Calculated properties

Q: What does r²SCAN+U give for Na2Zn2Ti2O7 (P1, triclinic)?
A: The conventional cell volume is 160.9 Å³ and the number of formula units Z is 1.

Task: estimate the r²SCAN+rVV10 result for Mo2Tc (P42/mmc, tetragonal).
Answer: volume of the conventional unit cell 366.0 Å³ and number of formula units Z 8

Q: What does MS-B86bl give for CoNi2Zn (P4/mmm, tetragonal) (remark: doubtful: it relaxed to a cell whose proportions differ from the given one's by over 8%)?
A: The unit-cell volume is 45.72 Å³ and the number of atoms in the cell is 4.

Q: What does r2SCAN give for NaSc6N2 (P-3m1, trigonal)?
A: The volume of the unit cell (18 atoms) is 351.0 Å³ and the volume per atom is 19.50 Å³.

Task: estimate the r2SCAN result for K2CuSbCl6 (Fm-3m).
Answer: volume of the unit cell 1070 Å³ and number of atoms in the cell 40

Q: What does PBEsol give for TiNiCuAl (Imm2)?
A: The unit-cell volume is 102.0 Å³ and the number of formula units Z is 2.

Q: What does PBE give for ZrCu2Au (Fm-3m, cubic)?
A: The unit cell volume (Z = 4) is 251.6 Å³ and the volume per atom is 15.73 Å³.

Q: What does LDA give for L10 VPt?
A: The cell volume V is 26.94 Å³, the number of formula units Z is 1 and the volume per atom is 13.47 Å³.

Task: estimate the PET-MAD-S 1.6 (machine-learned potential) result for Zr6GeSb2 (P-62c, hexagonal).
Answer: unit cell volume (18 atoms) 397.3 Å³

Q: What does r²SCAN+rVV10 give for Ag2USe3 (P21/m, monoclinic)?
A: The unit cell volume (12 atoms) is 289.6 Å³.

Q: What does r2SCAN give for Ti5NbGa3 (P63/mcm, hexagonal)?
A: The conventional cell volume is 290.5 Å³ and the number of atoms in the cell is 18.

Task: estimate the r2SCAN result for WS3 (Pm-3m, cubic).
Answer: unit-cell volume (4 atoms) 101.3 Å³

Q: What does PET-OMat-S (machine-learned potential) give for TiRu2Ga (P4/mmm, tetragonal)?
A: The unit-cell volume (Z = 1) is 56.71 Å³ and the volume per atom is 14.18 Å³.

Task: estimate the PBEsol result for Zr2Pd3NiAl2 (P3m1, trigonal).
Answer: volume of the conventional unit cell 129.3 Å³ and number of atoms in the cell 8

Task: estimate the HSE06 result for Mg3SnSe4 (I-42m, tetragonal).
Answer: cell volume V 463.7 Å³ and number of atoms in the cell 16

Q: What does PBE give for Mn6Co7 (R-3m, rhombohedral)?
A: The cell volume (hexagonal axes) is 468.0 Å³ and the number of formula units Z is 3.

Task: estimate the r²SCAN+rVV10 result for C12H12Cl4N2Pt (P-1, triclinic).
Answer: cell volume (31 atoms) 350.3 Å³

Q: What does PBEsol give for Hf2Ti4PdSb (Pm, monoclinic)?
A: The volume of the conventional unit cell is 140.7 Å³, the number of atoms in the cell is 8 and the volume per atom is 17.59 Å³.

Q: What does r2SCAN give for Sc6FeSn2 (P-62m, hexagonal)?
A: The volume of the unit cell (Z = 1) is 202.7 Å³.

Task: estimate the r2SCAN result for LiPt2Al (I4/mmm).
Answer: cell volume 106.6 Å³, number of formula units Z 2 and volume per atom 13.33 Å³

Task: estimate the PBEsol result for Cs3KS2 (P-4m2, tetragonal).
Answer: unit cell volume 244.9 Å³ and number of formula units Z 1

Task: estimate the r2SCAN result for Ca5N6 (C2/m, monoclinic).
Answer: unit-cell volume (22 atoms) 326.9 Å³

Q: What does PBEsol give for rock-salt SrO (Fm-3m)?
A: The volume of the unit cell (Z = 4) is 135.3 Å³.

Q: What does PET-OMat-S (machine-learned potential) give for Pt2Ni2GeSi3 (Pm, monoclinic)?
A: The unit cell volume is 112.5 Å³, the number of atoms in the cell is 8 and the volume per atom is 14.06 Å³.

Task: estimate the r2SCAN result for CsVWO6 (Fddd, orthorhombic).
Answer: unit cell volume (144 atoms) 2520 Å³

Task: estimate the PBEsol result for Fr5HBr4 (I4/m, tetragonal).
Answer: conventional cell volume (20 atoms) 930.9 Å³

Task: estimate the LDA result for Hg2PBr (R3m, rhombohedral).
Answer: cell volume V (hexagonal axes) 337.7 Å³ and number of formula units Z 3

Q: What does r²SCAN+rVV10 give for Tl2PaBr4F2 (C2/m, monoclinic)?
A: The conventional cell volume (Z = 2) is 513.5 Å³.

Task: estimate the r²SCAN+rVV10 result for PbZnS2 (P3m1).
Answer: conventional cell volume 102.7 Å³, number of atoms in the cell 4 and volume per atom 25.69 Å³

Task: estimate the r2SCAN result for Ag2Au3SeS4 (C2/m, monoclinic).
Answer: volume of the unit cell 885.6 Å³ and number of atoms in the cell 40

Task: estimate the LDA result for GaAlS2 (I4/mcm, tetragonal).
Answer: unit-cell volume 305.3 Å³, number of formula units Z 4 and volume per atom 19.08 Å³

Task: estimate the r2SCAN result for delafossite CuInO2.
Answer: cell volume (hexagonal axes) 164.1 Å³, number of atoms in the cell 12 and volume per atom 13.67 Å³